tetragonal Cu2SiS4 (I-42m, No. 121), in the unit cell of Cu2SiSe4
functional: PBEsol+DMFT
γ_el: 22.512 mJ/(mol K²)

orthorhombic Ca3GeSe4 (Pmm2, No. 25)
functional: r2SCAN+rVV10
50 K vibrational entropy: 34.4 J/(mol K)
100 K vibrational entropy: 108.0 J/(mol K)
200 K vibrational entropy: 220.8 J/(mol K)
298 K vibrational entropy: 295.2 J/(mol K)
600 K vibrational entropy: 432.0 J/(mol K)
1000 K vibrational entropy: 532.8 J/(mol K)

BaMo2(PO4)3 (R-3c)
functional: r²SCAN
energy above hull (E_hull): 11 meV/atom
atomisation energy per atom: 5.63 eV per atom
N(E_F): 0.31 per eV per atom
Sommerfeld parameter γ from the bare DOS at E_F: 13.3 mJ/(mol K²)
volumetric mass density: 3.99 g/cm³

orthorhombic ZrZnGa6 (Cmmm, No. 65)
functional: r²SCAN
energy above hull (E_hull): 137 meV/atom
atomisation energy per atom: 3.15 eV per atom
N(E_F): 0.32 per eV per atom
Sommerfeld parameter γ from the bare DOS at E_F: 6.08 mJ/(mol K²)
volumetric mass density: 6.88 g/cm³

CdAl4Sb4S (R3m)
functional: r2SCAN+rVV10
50 K vibrational entropy: 53 J/(mol K)
100 K vibrational entropy: 128 J/(mol K)
200 K vibrational entropy: 249 J/(mol K)
298 K vibrational entropy: 336 J/(mol K)
600 K vibrational entropy: 501 J/(mol K)
1000 K vibrational entropy: 627 J/(mol K)

rhombohedral WGa12Al6 (R-3, No. 148)
functional: r²SCAN
energy above hull (E_hull): 122 meV/atom
atomisation energy per atom: 3.28 eV per atom
N(E_F): 0.33 per eV per atom
Sommerfeld parameter γ from the bare DOS at E_F: 14.6 mJ/(mol K²)
volumetric mass density: 5.85 g/cm³
formation energy per atom including spin-orbit coupling: 0.069 eV per atom

cubic SbRh3 (Pm-3m, No. 221)
functional: PBEsol+DMFT
γ_el: 4.488 mJ/(mol K²)

triclinic magnesium hexafluoroantimonate (MgSb2F12) (P-1, No. 2)
functional: r2SCAN+rVV10
50 K vibrational entropy: 32 J/(mol K)
100 K vibrational entropy: 100 J/(mol K)
200 K vibrational entropy: 237 J/(mol K)
298 K vibrational entropy: 345 J/(mol K)
600 K vibrational entropy: 574 J/(mol K)
1000 K vibrational entropy: 758 J/(mol K)